At the r²SCAN level, potassium hafnium oxide (K2Hf2O5) [Pnna, No. 52] shows a root-mean-square displacement of K along one axis at 0 K of 0.063 Å, a root-mean-square displacement of Hf along one axis at 0 K of 0.029 Å and a root-mean-square displacement of O along one axis at 0 K of 0.057 Å. According to r²SCAN, La2OS2 [Pnma, No. 62] has a root-mean-square displacement of La along one axis at 0 K of 0.036 Å, a root-mean-square displacement of O along one axis at 0 K of 0.058 Å and a root-mean-square displacement of S along one axis at 0 K of 0.054 Å. At the r²SCAN level, scandium rhodium silicide (ScRhSi) [Pnma, No. 62] shows a root-mean-square displacement of Sc along one axis at 0 K of 0.045 Å, a root-mean-square displacement of Rh along one axis at 0 K of 0.034 Å and a root-mean-square displacement of Si along one axis at 0 K of 0.047 Å. According to r²SCAN, La5O2NS4 [C2/m, No. 12] has a root-mean-square displacement of La along one axis at 0 K of 0.034 Å, a root-mean-square displacement of O along one axis at 0 K of 0.059 Å, a root-mean-square displacement of N along one axis at 0 K of 0.060 Å and a root-mean-square displacement of S along one axis at 0 K of 0.053 Å. At the r2SCAN+U level, magnesium nickel oxide (Mg2NiO3) [C2/m, No. 12] shows a root-mean-square displacement of Mg along one axis at 0 K of 0.047 Å, a root-mean-square displacement of Ni along one axis at 0 K of 0.037 Å and a root-mean-square displacement of O along one axis at 0 K of 0.051 Å. According to r²SCAN, LaY3O6 [Ia-3] has a root-mean-square displacement of La along one axis at 0 K of 0.033 Å, a root-mean-square displacement of Y along one axis at 0 K of 0.034 Å and a root-mean-square displacement of O along one axis at 0 K of 0.056 Å. At the r²SCAN level, magnesium scandium rhodium oxide (MgScRhO4) [Imma, No. 74] shows a root-mean-square displacement of Mg along one axis at 0 K of 0.050 Å, a root-mean-square displacement of Sc along one axis at 0 K of 0.042 Å, a root-mean-square displacement of Rh along one axis at 0 K of 0.030 Å and a root-mean-square displacement of O along one axis at 0 K of 0.052 Å. At the r²SCAN level, zirconium telluride (Zr2Te) [Pnma, No. 62] shows a root-mean-square displacement of Zr along one axis at 0 K of 0.037 Å and a root-mean-square displacement of Te along one axis at 0 K of 0.033 Å. According to r2SCAN+rVV10, copper gallium aluminum telluride (Cu2GaAlTe4) [I-42m, No. 121] has a root-mean-square displacement of Cu along one axis at 0 K of 0.051 Å, a root-mean-square displacement of Ga along one axis at 0 K of 0.045 Å, a root-mean-square displacement of Al along one axis at 0 K of 0.054 Å and a root-mean-square displacement of Te along one axis at 0 K of 0.039 Å. According to r²SCAN, ZnCuP2O7 [P-1, No. 2] has a root-mean-square displacement of Cu along one axis at 0 K of 0.043 Å, a root-mean-square displacement of Zn along one axis at 0 K of 0.044 Å, a root-mean-square displacement of P along one axis at 0 K of 0.040 Å and a root-mean-square displacement of O along one axis at 0 K of 0.057 Å. According to r2SCAN+rVV10, cesium gadolinium silver telluride (CsGd2Ag3Te5) [Cmcm, No. 63] has a root-mean-square displacement of Cs along one axis at 0 K of 0.048 Å, a root-mean-square displacement of Ag along one axis at 0 K of 0.050 Å, a root-mean-square displacement of Gd along one axis at 0 K of 0.039 Å and a root-mean-square displacement of Te along one axis at 0 K of 0.040 Å. According to r2SCAN+rVV10, ZnCaSrSbAs [Cmc21, No. 36] has a root-mean-square displacement of Sr along one axis at 0 K of 0.046 Å, a root-mean-square displacement of Ca along one axis at 0 K of 0.052 Å, a root-mean-square displacement of Zn along one axis at 0 K of 0.049 Å, a root-mean-square displacement of Sb along one axis at 0 K of 0.038 Å and a root-mean-square displacement of As along one axis at 0 K of 0.044 Å. At the r2SCAN+rVV10 level, barium calcium manganese telluride (BaCaMnTe3) [Pnma, No. 62] shows a root-mean-square displacement of Ba along one axis at 0 K of 0.042 Å, a root-mean-square displacement of Ca along one axis at 0 K of 0.063 Å, a root-mean-square displacement of Mn along one axis at 0 K of 0.050 Å and a root-mean-square displacement of Te along one axis at 0 K of 0.043 Å.